Calculated properties

Tb₄CS₂ in No. 65 / DFT (r2SCAN) / mean atomic volume 23 A^3/atom
Au₈Sn₂SiGeSb₄ in No. 12 / hybrid DFT (HSE06) / mean atomic volume 22 A^3/atom
TbIr₂Ge₂ in No. 129 / DFT (r2SCAN) / mean atomic volume 18 A^3/atom
La₅Sn₂O₁₂ in No. 12 / DFT (r2SCAN) / mean atomic volume 16 A^3/atom
BaY₄Te₆ in No. 63 / r2SCAN+rVV10 / mean atomic volume 33 A^3/atom
C14H12CoN8 in P-1 / r2SCAN+rVV10 / mean atomic volume 10 A^3/atom
Zn₃O₂(CO₃) in No. 5, spin-restricted / r2SCAN+rVV10 / mean atomic volume 10 A^3/atom
AcFe2Ge2 in C2/m / DFT (r2SCAN) / mean atomic volume 20 A^3/atom